Calculated properties

Calculations on antisite copper on the mercury sublattice (Cu_Hg) in wurtzite-stannite Cu2HgSiSe4 (in the growth that favours it most) with r2SCAN with HSE06 band edges (remark: further charges may be stable) yield an E_form at the VBM (q = -1) of 0.79 eV.
Calculations on a fluorine monovacancy (V_F) in SrSF (space group Cmce) with r2SCAN with HSE06 band edges yield a zero-phonon line for hole capture in charge state -2 of 2.08 eV, a lattice relaxation energy for hole capture by the -2 charge state of 1.21 eV, a mean phonon energy of the q → q + 1 hole-capture transition with q = -2 of 27 meV, a Huang–Rhys factor S (lower bound, hole capture, q = -2) of 43.9, a crossing-point barrier for nonradiative multiphonon hole capture by the center in charge state -2 of 0.16 eV and a luminescence band maximum for radiative capture of a hole by the defect with charge -2 of 0.88 eV.
With r2SCAN with HSE06 band edges, we obtain for a Ta3La gate electrode on Al2O3 (remark: a learned potential made the glass; doubtful) a p-SBH of 4.989 eV.
With HSE, we obtain for K2Sn2S3 (space group I213) a calculated minimum direct band gap of 1.60 eV, a calculated energy gap including spin-orbit interaction of 1.37 eV and a calculated Eg^dir (with SOC) of 1.37 eV.
With HSE06 + spin-orbit coupling, we obtain for electrons in SiTe2 (space group P21/c) a S (600 K, doping 1e+18 cm⁻³) of -550 μV K⁻¹, a S (600 K, doping 1e+19 cm⁻³) of -353 μV K⁻¹, a S (600 K, doping 1e+20 cm⁻³) of -170 μV K⁻¹ and a S (600 K, doping 1e+21 cm⁻³) of -55 μV K⁻¹.
Calculations on Ca2RhIr4B4 (space group Fmmm) with r²SCAN yield a DOS at the Fermi level (SOC included) of 0.39 per eV per atom and an E_coh (SOC) of 6.12 eV atom⁻¹.
With r²SCAN, we obtain for NaUP3O11 (space group P21/c) a mean net atomic charge of Na from Bader analysis of 0.91 e, a mean net atomic charge of U from Bader analysis of 3.16 e, a mean net atomic charge of P from Bader analysis of 3.88 e and a mean net atomic charge of O from Bader analysis of -1.43 e.
Calculations on TlInS (space group Cmcm) (-1.6% biaxial strain in the (001) plane) with HSE yield a calculated band gap Eg of 0.00 eV.
Calculations on AmZnPO (space group R-3m) with r²SCAN yield an EFG tensor eigenvalue Vzz for Zn of 3.41 ×10²¹ V/m², a zinc electric field gradient (EFG) asymmetry parameter of 0.00, a magnitude of the Zn quadrupole coupling constant of 10.0 MHz, a highest Zn NQR frequency of 3.01 MHz, an EFG tensor eigenvalue Vzz for P of 0.98 ×10²¹ V/m² and a phosphorus electric field gradient (EFG) asymmetry parameter of 0.00.
Calculations on defect chalcopyrite CdGa2Se4 with r2SCAN+rVV10 yield a formation energy from the elements of -0.73 eV atom⁻¹.
With LDA, we obtain for Se substituting for Te in AgGaSTe (space group I212121) (1 in 8) (remark: doubtful: it includes the strain energy of another functional's geometry) a substitutional energy of -0.46 eV.
With r²SCAN, we obtain for ordered Mg0.25Zn0.75Se (space group P-43m) a shear modulus of 25.6 GPa, a Young's modulus (Y) of 67.3 GPa, a Poisson ratio of 0.31, a volumetric mass density of 4.71 g/cm^3, an inverse volume compressibility of 60.5 GPa and an elastic anisotropy (universal index) of 0.83.
With r²SCAN, we obtain for TiV2Ga2 (space group P4/mbm) a DOS at the Fermi level of 0.49 per eV per atom.
Calculations on WSe2(0001)/Bi2MoO6(100) with r2SCAN+rVV10 with HSE06 band edges yield a valence band offset of WSe2 with respect to Bi2MoO6 of 2.57 eV and a conduction band offset of WSe2 with respect to Bi2MoO6 of 0.941 eV.
Calculations on MnBr2 (space group P-3m1) with BEEF-vdW, with its ensemble's spread yield a formation energy from the elements of -0.94 eV atom⁻¹. As measured, it has a formation enthalpy of -92.6 kcal/mol.
Calculations on ordered Sn0.5Ge0.5 (space group P-3m1) with GFN1-xTB (tight binding) (remark: without LO-TO splitting) yield a top zone-centre optical mode of 229 1/cm.
Calculations on Rb2MoF6 (space group P-3m1) with r2SCAN+U yield an effective valence band density of states (300 K) of 1e+21 per cm³, a spacing between the uppermost valence band and the next one of like spin of 0.00 eV and a depth of the opposite-spin valence-band top below the VBM of 2.99 eV.
With r²SCAN, we obtain for Mg2InN (space group R-3m) an absorptive part of the interband relative permittivity at 0.5 eV of 49, an absorptive part of the interband relative permittivity at 0.75 eV of 58, an absorptive part of the interband relative permittivity at 1 eV of 39, an absorptive part of the interband relative permittivity at 1.25 eV of 13, an absorptive part of the interband relative permittivity at 1.5 eV of 7.6 and an absorptive part of the interband relative permittivity at 2 eV of 3.4.
With r²SCAN, we obtain for a carbon-for-silicon substitution (C_Si) in non-crystalline Si–O (33.3 at.% Si and 66.7 at.% O) (mean over sites) (remark: the same calculation in HSE06 failed its lab check; a learned potential made the glass) an E(0/+) - E_VBM of 0.07 eV, an E(-/0) - E_VBM of 6.17 eV, an E(2-/-) - E_VBM of 5.51 eV and an E(2-/0) - E_VBM of 5.84 eV.
With HSE06 on a learned potential's paths, we obtain for Ag migration by the vacancy mechanism in C14H14AgN5O3 (space group P2/c) (charge: 1, path: the easiest) a migration barrier Em of 1.84 eV.
Calculations on MoFeCo6 (space group P4/mmm) with r²SCAN yield an EFG tensor eigenvalue Vzz for Mo of -0.75 ×10²¹ V/m², a molybdenum electric field gradient (EFG) asymmetry parameter of 0.00, a magnitude of the Mo quadrupole coupling constant of 0.396 MHz, a highest Mo NQR frequency of 0.119 MHz, an EFG tensor eigenvalue Vzz for Fe of 0.59 ×10²¹ V/m² and an iron electric field gradient (EFG) asymmetry parameter of 0.00.
With r2SCAN+U, we obtain for CeCl2F (space group C2/c) a ΔE_hull of 10 meV atom⁻¹ and a volumetric mass density of 4.06 g/cm^3.
Calculations on Na2S2O3 (space group P21/c) with r²SCAN yield a max. polar LO freq. of 1175 1/cm.
With r²SCAN, we obtain for Mg2GaAl (space group C2/m) a width of the energy range where the principal components of Re ε differ in sign of 0.00 eV and an average interband ε₂ between 800 and 2500 nm of 38.
Calculations on Nb2TiC3 (space group C2/m) with HSE yield a density of states within about 0.4 eV of the Fermi energy of 0.271 states/eV per atom.
Calculations on Sr5GeSb2 (space group Pnma) with r2SCAN+rVV10 yield a shear modulus of 21 GPa and a Young's modulus (Y) of 52 GPa.
With HSE, we obtain for the (100) surface plane of Nb2NiGe2 (space group C2/m) (8.6 Å film) a calculated band gap Eg of 0.00 eV.
Calculations on the (010) surface of MnSb2F12 (space group P-1) (ending in half a plane of F over Sb, half a plane of F and Mn) with r2SCAN+U+rVV10 yield a sphere-integrated magnetisation of the outermost manganese atoms of 4.24 μB.
Calculations on PbVF6 (space group P-1) with r2SCAN+U yield a ΔE_hull of 2 meV atom⁻¹, a volumetric mass density of 5.13 g/cm^3 and a formation energy per atom including spin-orbit coupling of -2.814 eV atom⁻¹.
Calculations on Ni7Pd (space group Fm-3m) with r²SCAN yield a volumetric mass density of 9.60 g/cm^3, a formation energy ΔEcp relative to the most competing phases of 41 meV atom⁻¹, an energy of cohesion of 4.55 eV atom⁻¹ and a total density of states (TDOS) at EF of 1.27 per eV per atom.
With r2SCAN with HSE06 band edges, we obtain for a potassium-for-barium substitution (K_Ba) in BaSm2PtO5 (space group P4/mbm) (remark: further charges may be stable) a 300 K emission peak width (FWHM) for capture of a CBM electron by the 0 charge state of 0.57 eV.
Calculations on K3NaCu2As2 (space group Pm) with PET-OMat-S (machine-learned potential) yield a polycrystalline transverse sound velocity of 1.812 km s⁻¹ and a Debye temperature from elastic constants of 200.5 K.